[r2SCAN] In2O7Rb2Sc2 (P-31m, #162): unit cell volume = 196.4 Å³, number of formula units Z = 1
[PBEsol] C4HfSiZr2 (P3m1, #156): unit cell volume (Z = 1) = 116.3 Å³
[r2SCAN+rVV10] AgAs4Ba3 (Immm, #71): cell volume (Z = 2) = 503.0 Å³
[r2SCAN] Mn4Ni15Sb (P4/mmm, #123): conventional cell volume = 229.4 Å³, number of atoms in the cell = 20